| Formula | Space group | Functional | Zero-frequency electronic refractive index | Electronic part of the relative permittivity (εel) | 589 nm refractive index | Zero-frequency electronic birefringence Δn(0) | Birefringence Δn at 589 nm | Abbe number Vd |
|---|---|---|---|---|---|---|---|---|
| orthorhombic C14H8N6O4Pb | P21212, no. 18 | r²SCAN+rVV10 shifted to the HSE06 gap | 1.99 | 3.95 | 2.09 | 0.398 | 0.474 | 11 |
| KSbO3 | R-3 | r²SCAN shifted to the HSE06 gap | 1.74 | 3.02 | 1.76 | 0.036 | 0.040 | 42 |